| Crystal | Symmetry | Case | Theory | Result |
|---|---|---|---|---|
| La3Rh9B2Ge | P-3m1, trigonal | carbon substituting for boron (C_B), x_C = 16.7% | SOGGA | density of states within about 0.4 eV of the Fermi level 0.525 states/eV per atom |
| Ba4SrAu4 | C2/m, monoclinic | - | DFT-r2SCAN | states at the Fermi level per eV per atom of its element (Ba 5d) 0.79; states at the Fermi level per eV per atom of its element (Sr 4d) 0.51; states at the Fermi level per eV per atom of its element (Au 5d) 0.023 |
| NdAl3(BO3)4 | C2/c, monoclinic | - | DFT-r2SCAN | mean phonon frequency (Nd) 136 cm-1; mean phonon frequency (Al) 414 cm-1; mean phonon frequency (B) 915 cm-1; mean phonon frequency (O) 548 cm-1 |
| Tm3Mg2Al (0001) | P-3m1, trigonal | - | DFT-r2SCAN | surface energy 1.26 J/m² |